Calculated properties

Crystal, Symmetry, Theory, Magnetic moment [μB/formula unit]
triclinic BaGeSe₂, "P1, no. 1", r²SCAN+rVV10, 0.00
monoclinic NpHgK₂O₆, "C2/m, no. 12", r²SCAN, 0.76